Computed values

Formula, Symmetry, Case, Theory, Remark, Result, experiment
Au4CuMn, C2/m, -, DFT (r2SCAN), -, Mn 3d orbital occupancy per atom 5.5; occupied Mn 3d band center relative to the Fermi level -3.44 eV; Cu 3d orbital occupancy per atom 9.8; occupied Cu 3d band center relative to the Fermi level -2.48 eV; Au 5d orbital occupancy per atom 9.7; occupied Au 5d band center relative to the Fermi level -4.69 eV, -
La2NiPt3Si4, P-4m2, -, PBEsol + spin-orbit coupling, -, "ħω_p,a 4.6 eV; ħω_p,c 2.1 eV", -
HfSe4Ta, Pm, -, DFT (r2SCAN), -, ΔH_f -1.1 eV per atom, -
silver pyrosulfate, P-1, p-type conduction, HSE06 + spin-orbit coupling, "The holes are so heavy that they may hop rather than move in bands, which the calculation assumes", 600 K Seebeck coefficient when doped to 1e+18 carriers per cubic centimeter 797 uV/K; 600 K Seebeck coefficient when doped to 1e+19 carriers per cubic centimeter 599 uV/K; 600 K Seebeck coefficient when doped to 1e+20 carriers per cubic centimeter 401 uV/K; 600 K Seebeck coefficient when doped to 1e+21 carriers per cubic centimeter 205 uV/K, -
La3BO3N2, Pnma, -, hybrid DFT (HSE06), -, high-frequency dielectric constant 4.87; n 2.21; optical anisotropy Δn 0.078; optical reflectivity at photon energies below E_g 0.142; clamped-ion polarisability 17.5 Å³ per formula unit, -
β-gallia, -, -, DFT (r2SCAN), -, total magnetic moment per atom 0.0 μB/atom, -
La8PSb3Te4, R-3m, -, r2SCAN+rVV10, -, colour parameter L* 61; CIELAB a* -1; colour coordinate b* -3; CIELAB chroma C* 4, -
Zn5Ga3Al3, C2, -, DFT (r2SCAN), -, minimum Ga–Al interatomic distance 2.59 Å; minimum Zn–Ga interatomic distance 2.59 Å, -
1L ZrS2 supported on As(0001), -, -, r2SCAN+rVV10 with HSE06 band edges, "this method failed a lab check: a barrier's change between two contacts, against spectra", n-type Schottky barrier 0.277 eV; p-type Schottky barrier 1.709 eV, -
V4SiTe4, Pbam, -, hybrid DFT (HSE06), -, max abs(m) in V atomic spheres 1.74 Bohr magnetons, -
Pd7Te3(11-2) slab, C2/m, -, DFT (r2SCAN), -, work function 4.7 eV, -
VSe3, P21/m, -, r2SCAN+rVV10 shifted to the HSE06 gap, -, n(589 nm) nearly ⊥ ab 3.63; 589 nm refractive index along an indicatrix axis inclined at 13° to b 4.30; refractive index at 589 nm in a direction 15° from the a axis 4.83, -
CoNiAs, P4/nmm, -, DFT (LDA), doubtful: it includes the strain energy of another functional's geometry, ΔH_f -0.3 eV per atom, -
O8PSc2V, I-4m2, -, SCAN+rVV10, -, atomic volume 11 Å³/atom, -
CoIr, P4/mmm, -, DFT (r2SCAN), -, Im ε_inter at ħω = 3 eV 13; Im ε_inter at ħω = 5 eV 7.0, -
molybdenum-silicon glass (51 at.% Mo and 49 at.% Si), -, -, DFT (r2SCAN), a learned potential made the glass; not converged, S(300 K) 3.1 uV/K, -
TlLa7Cl12, R-3, -, r2SCAN+rVV10, -, net spin magnetisation including spin-orbit coupling 2.00 μB per formula unit, -
MgSiY, P-62m, -, DFT (r2SCAN), -, PDOS(E_F) of yttrium 4d orbitals per eV per atom of Y 0.78; PDOS(E_F) of silicon 3p orbitals per eV per atom of Si 0.14, -
Ag5AsSe4, P1, -, r2SCAN+rVV10, -, ΔH_f -0.1 eV per atom, -
GdI3·9H2O, Pmmn, -, r2SCAN+rVV10, -, minimum O–H interatomic distance 0.97 Å; minimum Gd–O interatomic distance 2.41 Å; minimum H–I interatomic distance 2.47 Å, -
Br2DyS2Y, Pmm2, -, hybrid DFT (HSE06), 4f levels left out, theoretical minimum vertical gap between the valence and conduction bands 3.80 eV, -
Cl4I2K2Ti, I4/mmm, -, r2SCAN+rVV10 shifted to the HSE06 gap, -, ordinary index n_o at 589 nm (E ⊥ c) 2.22; real part of the refractive index for E ∥ c at 589 nm 2.41, -
Sc4Pd15Sn, P4/mmm, -, DFT (r2SCAN), -, atomic volume 16 Å³/atom, -
NiV2, P42/mnm, -, DFT (r2SCAN), -, atomic volume 12 Å³/atom, -
1T-hafnium diselenide, P-3m1, "substitutional manganese on the hafnium site, 1-in-9 replacement", hybrid DFT (HSE06), "doubtful: the run may have ended in a false, metastable or unconverged electronic or spin state", theoretical largest spacing between adjacent energy levels near the Fermi level 0.667 eV; theoretical ε(lowest unoccupied) − ε(highest occupied) 0.667 eV; total spin magnetic moment of the cell 1 Bohr magnetons; largest local spin magnetic moment μ_spin 1.456 Bohr magnetons, undoped HfSe2 (P-3m1): band gap = 1.1 eV
AgBaO3Zn, P21/c, -, DFT (r2SCAN), -, ΔH_f -1.5 eV per atom, -
CuInS3Sr, P21/m, "copper on the indium site, under the most favorable growth conditions for the defect", r2SCAN with HSE06 band edges, further charges may be stable, defect formation energy of the -2 charge state for E_F at the valence band edge 2.05 eV; defect formation energy of the -4 charge state for E_F at the valence band edge 6.20 eV, -
Lu2ZrS5, C2/m, temperature: 300, "Boltzmann equation in PET-MAD, on a structure that the potential relaxed and DFT didn't", -, "fractional contribution of the wave-like channel to κ_ph at T = 300 K from the BTE using a machine-learning potential (MLP) 2.00 %; relative contribution of four-phonon processes to the scattering of heat-carrying modes at 300 K, from the Boltzmann transport equation with a machine-learned potential 6.0 %; phonon mean-free-path at a normalised accumulated thermal conductivity of 0.5 at 300 K (Peierls–Boltzmann equation, ML interatomic potential) 69.6 nm; κ_ph(300 K) along a from Boltzmann transport with a machine-learned force field 2.74 W/mK; lattice thermal conductivity along the b axis at 300 K from the Boltzmann transport equation with a machine-learning potential 7.96 W/mK; c-axis phonon thermal conductivity κ_ph at T = 300 K (Boltzmann transport equation, MLFF) 5.32 W/mK", -
AlMo4V, C2/m, -, DFT (r2SCAN), -, avg. Bader vol. (V) 11.0 Å³; avg. Bader vol. (Mo) 17.3 Å³; avg. Bader vol. (Al) 10.3 Å³, -
FeMg6O8Zn, Cmmm, -, r2SCAN+U, -, K/μ 1.81; longitudinal sound velocity 8.30 km/s; transverse sound velocity 4.68 km/s; average speed of sound 5.21 km/s; characteristic Debye temperature Θ 732 K; κ_min 2.2 W/mK, -
CaCo2SiSn, I4mm, -, DFT (LDA), doubtful: it includes the strain energy of another functional's geometry, ΔH_f -0.5 eV per atom, -
Ba2NiO4(001) slab, I4/mmm, t_film = 19.3 Å, DFT-PBEsol, -, E_surf 0.3 J/m2, -